First-principles data

- Y2MgRu2 in C2/c, no. 15: DFT (r2SCAN) density of electronic states at ε_F 0.66 per eV per atom
- AgAu7Zn2 in I4/mmm, no. 139: DFT (r2SCAN) density of electronic states at ε_F 0.26 per eV per atom
- Ba3Au4Sn2 in C2/m, no. 12: DFT (r2SCAN) density of electronic states at ε_F 0.63 per eV per atom
- Zr5GaSn3 in P63/mcm, no. 193: DFT (r2SCAN) density of electronic states at ε_F 0.62 per eV per atom